* RhPdZnGa (P4mm): r²SCAN volume 13.8 Å³/atom
* Ti5Pt3 (Im-3m): LDA volume 14.9 Å³/atom
* Y5Te6 (C2/m): r²SCAN+rVV10 NN Y–Te separation 3.04 Å
* orthorhombic Ca2Si (100) grown on hexagonal MoSe2 (0001): r²SCAN+rVV10 with HSE06 band edges barrier height for holes going from Ca2Si to MoSe2 1.17 eV, barrier height for electrons going from MoSe2 to Ca2Si 0.448 eV
* ScCoGa (P-62m): r²SCAN largest sphere-integrated spin magnetic moment 1.15 μ_B
* LaAg2Au2 (C2/m): r²SCAN elastic modulus c44 4.9 GPa, elastic modulus c55 29.9 GPa, elastic modulus c66 25.7 GPa, elastic modulus c15 -3.7 GPa, elastic modulus c25 -15.3 GPa, elastic modulus c35 -0.3 GPa
* Nd2Mn3Sb4S12 (P-1): r²SCAN Mn-site m_spin magnitude (incl. SOC, excl. 4f moments) 4.24 μ_B, total spin moment without the 4f contribution (with SOC) 0.07 μB per formula unit
* Mg2Ir2Al3 (C2/m): r²SCAN volume 17.0 Å³/atom